Cr₂MnGeS₆ (space group R3); r2SCAN; bulk-to-shear modulus ratio 1.78; longitudinal wave speed cL 6.36 km/s; shear wave velocity 3.60 km/s; Debye sound velocity vD 4.01 km/s; Debye temp. 458 K; minimal lattice thermal conductivity (k_min) 1.1 W/(m K)
PrKTe₄ (space group P4/nbm); r²SCAN+rVV10; bulk-to-shear modulus ratio 1.57; longitudinal wave speed cL 3.15 km/s; shear wave velocity 1.85 km/s; Debye sound velocity vD 2.05 km/s; Debye temp. 186 K; minimal lattice thermal conductivity (k_min) 0.36 W/(m K)
In₂Mg₂CaSr (space group P-3m1); r2SCAN (remark: metallic, and in good metals electrons carry most of the heat); bulk-to-shear modulus ratio 1.28; longitudinal wave speed cL 4.21 km/s; shear wave velocity 2.60 km/s; Debye sound velocity vD 2.87 km/s; Debye temp. 278 K; minimal lattice thermal conductivity (k_min) 0.55 W/(m K)
RhCaSr₂ (space group Cmcm); r²SCAN+rVV10 (remark: metallic, and in good metals electrons carry most of the heat); bulk-to-shear modulus ratio 1.81; longitudinal wave speed cL 3.21 km/s; shear wave velocity 1.81 km/s; Debye sound velocity vD 2.01 km/s; Debye temp. 184 K; minimal lattice thermal conductivity (k_min) 0.36 W/(m K)
C8H8O4F2 (space group P-1); r²SCAN+rVV10; bulk-to-shear modulus ratio 1.94; longitudinal wave speed cL 4.05 km/s; shear wave velocity 2.24 km/s; Debye sound velocity vD 2.49 km/s; Debye temp. 358 K; minimal lattice thermal conductivity (k_min) 1.1 W/(m K)
Bi₂Pt₂Pd (space group R-3m); r2SCAN (remark: metallic, and in good metals electrons carry most of the heat); bulk-to-shear modulus ratio 4.24; longitudinal wave speed cL 3.33 km/s; shear wave velocity 1.41 km/s; Debye sound velocity vD 1.59 km/s; Debye temp. 171 K; minimal lattice thermal conductivity (k_min) 0.44 W/(m K)
In₂Cu₂Mg (space group P-3m1); r2SCAN (remark: metallic, and in good metals electrons carry most of the heat); bulk-to-shear modulus ratio 1.73; longitudinal wave speed cL 4.51 km/s; shear wave velocity 2.58 km/s; Debye sound velocity vD 2.86 km/s; Debye temp. 324 K; minimal lattice thermal conductivity (k_min) 0.78 W/(m K)
PtNb₂Te₆ (space group C2/m); r²SCAN+rVV10 (remark: metallic, and in good metals electrons carry most of the heat); bulk-to-shear modulus ratio 2.00; longitudinal wave speed cL 2.68 km/s; shear wave velocity 1.47 km/s; Debye sound velocity vD 1.64 km/s; Debye temp. 162 K; minimal lattice thermal conductivity (k_min) 0.34 W/(m K)
GaY₄N₃ (space group P6₃/mmc); r2SCAN (remark: metallic, and in good metals electrons carry most of the heat); bulk-to-shear modulus ratio 1.47; longitudinal wave speed cL 6.45 km/s; shear wave velocity 3.85 km/s; Debye sound velocity vD 4.27 km/s; Debye temp. 492 K; minimal lattice thermal conductivity (k_min) 1.2 W/(m K)
ZrC5H5Br3 (space group P-1); r²SCAN+rVV10; bulk-to-shear modulus ratio 1.94; longitudinal wave speed cL 2.87 km/s; shear wave velocity 1.58 km/s; Debye sound velocity vD 1.77 km/s; Debye temp. 216 K; minimal lattice thermal conductivity (k_min) 0.56 W/(m K)
CuSiO₃·H₂O (space group R-3); r2SCAN; bulk-to-shear modulus ratio 2.28; longitudinal wave speed cL 6.91 km/s; shear wave velocity 3.64 km/s; Debye sound velocity vD 4.07 km/s; Debye temp. 564 K; minimal lattice thermal conductivity (k_min) 1.7 W/(m K)
Al₄Sr₃ (space group Immm); r2SCAN (remark: metallic, and in good metals electrons carry most of the heat); bulk-to-shear modulus ratio 1.52; longitudinal wave speed cL 4.79 km/s; shear wave velocity 2.83 km/s; Debye sound velocity vD 3.14 km/s; Debye temp. 296 K; minimal lattice thermal conductivity (k_min) 0.58 W/(m K)
MoNb₂Ta₂Ti₄ (space group P-1); r2SCAN (remark: metallic, and in good metals electrons carry most of the heat); bulk-to-shear modulus ratio 3.19; longitudinal wave speed cL 4.98 km/s; shear wave velocity 2.34 km/s; Debye sound velocity vD 2.64 km/s; Debye temp. 303 K; minimal lattice thermal conductivity (k_min) 0.80 W/(m K)
IrHfInO₆ (space group P4₂nm); r2SCAN; bulk-to-shear modulus ratio 2.51; longitudinal wave speed cL 6.15 km/s; shear wave velocity 3.14 km/s; Debye sound velocity vD 3.51 km/s; Debye temp. 455 K; minimal lattice thermal conductivity (k_min) 1.3 W/(m K)
Y₆LaTe₈ (space group Fm-3m); r²SCAN+rVV10 (remark: metallic, and in good metals electrons carry most of the heat); bulk-to-shear modulus ratio 1.76; longitudinal wave speed cL 4.11 km/s; shear wave velocity 2.34 km/s; Debye sound velocity vD 2.60 km/s; Debye temp. 247 K; minimal lattice thermal conductivity (k_min) 0.50 W/(m K)
FeLi₆Cl₈ (space group I4/mmm); r²SCAN+U; bulk-to-shear modulus ratio 2.72; longitudinal wave speed cL 4.42 km/s; shear wave velocity 2.20 km/s; Debye sound velocity vD 2.46 km/s; Debye temp. 280 K; minimal lattice thermal conductivity (k_min) 0.71 W/(m K)
ZnPt₂Sr₂ (space group Immm); r2SCAN (remark: metallic, and in good metals electrons carry most of the heat); bulk-to-shear modulus ratio 2.26; longitudinal wave speed cL 3.59 km/s; shear wave velocity 1.89 km/s; Debye sound velocity vD 2.12 km/s; Debye temp. 220 K; minimal lattice thermal conductivity (k_min) 0.50 W/(m K)
C5H8S2 (space group P21/c); r²SCAN+rVV10; bulk-to-shear modulus ratio 1.67; longitudinal wave speed cL 3.91 km/s; shear wave velocity 2.26 km/s; Debye sound velocity vD 2.51 km/s; Debye temp. 350 K; minimal lattice thermal conductivity (k_min) 1.0 W/(m K)
RbZn₂BO₃Br₂ (space group R32); r2SCAN; bulk-to-shear modulus ratio 2.70; longitudinal wave speed cL 3.92 km/s; shear wave velocity 1.95 km/s; Debye sound velocity vD 2.19 km/s; Debye temp. 228 K; minimal lattice thermal conductivity (k_min) 0.53 W/(m K)
Al₅TaMg₂ (space group I4/mmm); r2SCAN (remark: metallic, and in good metals electrons carry most of the heat); bulk-to-shear modulus ratio 1.93; longitudinal wave speed cL 5.90 km/s; shear wave velocity 3.27 km/s; Debye sound velocity vD 3.64 km/s; Debye temp. 421 K; minimal lattice thermal conductivity (k_min) 1.0 W/(m K)
YbLaSe₃ (space group Cmcm); r²SCAN+rVV10; bulk-to-shear modulus ratio 2.36; longitudinal wave speed cL 3.83 km/s; shear wave velocity 1.99 km/s; Debye sound velocity vD 2.23 km/s; Debye temp. 222 K; minimal lattice thermal conductivity (k_min) 0.49 W/(m K)
LaOSe (space group Cmce); r2SCAN; bulk-to-shear modulus ratio 2.11; longitudinal wave speed cL 4.81 km/s; shear wave velocity 2.59 km/s; Debye sound velocity vD 2.90 km/s; Debye temp. 312 K; minimal lattice thermal conductivity (k_min) 0.73 W/(m K)
Hg (space group P6/mmm); r2SCAN (remark: metallic, and in good metals electrons carry most of the heat); bulk-to-shear modulus ratio 7.27; longitudinal wave speed cL 1.38 km/s; shear wave velocity 0.47 km/s; Debye sound velocity vD 0.54 km/s; Debye temp. 53 K; minimal lattice thermal conductivity (k_min) 0.14 W/(m K) [expt.: Hg (solid, R-3m): longitudinal speed of sound 1.7 km/s (solid, probably near melting point), Debye temperature 96 K (calorimetric, from specific heat between 1/3 and 2/3 of theta)]
VPd3Au2 (space group Cmmm); r2SCAN (remark: metallic, and in good metals electrons carry most of the heat); bulk-to-shear modulus ratio 3.10; longitudinal wave speed cL 4.21 km/s; shear wave velocity 2.00 km/s; Debye sound velocity vD 2.25 km/s; Debye temp. 268 K; minimal lattice thermal conductivity (k_min) 0.73 W/(m K)